First-principles data

antiperovskite Sc3InN; PBEsol; electron-phonon resistivity at 300 K 19.6 μΩ cm
KTlCl2 in P4/mmm; DD-r2SCANH with spin-orbit coupling; computed VBM–CBM gap 4.18 eV
orthorhombic BeMnAlO4 in No. 62; r2SCAN+U; atomic volume 8.8 Å^3/atom
triclinic Mn3(TeO3)4 in No. 2; r2SCAN+U; net magnetization 0.00 μ_B/atom
NaNiH3 in Pm-3m; PBE; density ρ 3.57 g/cm^3; crystal binding energy relative to isolated atoms 2.69 eV/atom; electronic DOS g(EF) 0.17 per eV per atom
V4CrIrSi2 in Pm; r2SCAN; atomic volume 12.6 Å^3/atom
ScGaN2 in P3m1, on the lattice of ScInN2; rev-vdW-DF2; computed VBM–CBM gap 1.24 eV
tetragonal ordered Hf0.5Zr0.5SiO4 in No. 119, under uniaxial strain of +2.4% in the [100] direction; PBEsol; computed VBM–CBM gap 4.52 eV
monoclinic Na3WN3 in No. 9; r2SCAN; computed VBM–CBM gap 2.18 eV
orthorhombic Sr2GeN2 in No. 64; r2SCAN; density ρ 4.87 g/cm^3; E_compound − E_competing phases 7 meV/atom; crystal binding energy relative to isolated atoms 4.22 eV/atom; electronic DOS g(EF) 0.05 per eV per atom
tetragonal TiAgCuRu in No. 99; r2SCAN; ΔEf -0.14 eV/atom
rhombohedral RbGdO2 in No. 166; PBE; bulk modulus B 74 GPa
NiTeO4 in Pnc2, start: HSE06; G₀W₀@HSE06; HSE06+G0W0 band gap 3.17 eV; smallest same-spin direct gap from G0W0 on top of HSE06 3.28 eV; energy separation between spin-up and spin-down conduction band minima from one-shot GW on HSE06 0.00 eV; splitting between majority- and minority-spin valence band edges in HSE06-based G0W0 0.00 eV
P4S5I2 in P1; r2SCAN+rVV10; atomic volume 29.1 Å^3/atom
Na2LiBe2F7 in P-421m; r2SCAN; density ρ 2.49 g/cm^3; E_compound − E_competing phases 4 meV/atom; crystal binding energy relative to isolated atoms 4.77 eV/atom
zinc-blende Si0.5Ge0.5, (001)-plane biaxial strain: -1%; GFN1-xTB (tight binding) (remark: doubtful: the gap is so narrow that the bands may be inverted); conduction-band effective mass 0.30 mₑ
hexagonal SrRu3Ir3As4 in No. 187; PBE; density ρ 11.86 g/cm^3; E_compound − E_competing phases 102 meV/atom; crystal binding energy relative to isolated atoms 5.41 eV/atom; electronic DOS g(EF) 0.36 per eV per atom
tetragonal NaAlSnSe4 in No. 82, non-spin-polarized; r2SCAN+rVV10; ΔEf -0.81 eV/atom
pyrite-type magnesium difluoride, Cu(Mg) center, 12.5% Cu doping; PBEsol; unit-cell parameter a 4.947 Å; mean distance between the dopant and its 6 nearest neighbours 2.038 Å; change in cell volume per atom 0.391 %
W6Ni6C in Fd-3m; r2SCAN; density ρ 15.31 g/cm^3; E_compound − E_competing phases 3 meV/atom; crystal binding energy relative to isolated atoms 6.48 eV/atom; electronic DOS g(EF) 0.83 per eV per atom
monoclinic IOCl in No. 4; r2SCAN+rVV10; I EFG Vzz -185.17 10²¹ V/m²; field-gradient asymmetry (Vxx − Vyy)/Vzz at the I nucleus 0.15; highest pure quadrupole resonance frequency of iodine-127 920.1 MHz
cubic Li7NTe2 in No. 227; HSE06; computed VBM–CBM gap 0.99 eV
rhombohedral magnesium carbodiimide (MgCN2) in No. 166, (0001)-plane biaxial strain: -1.2%; r2SCAN; computed direct band gap 5.321 eV
NiO in R-3m, +3% uniaxial strain along [11-20]; LDA; largest single-site spin moment (m_max) 1.184 μB; vs expt.: unstrained NiO (NaCl type, rhombohedrally distorted, R-3m): ordered moment = 1.8 μB (for Ni)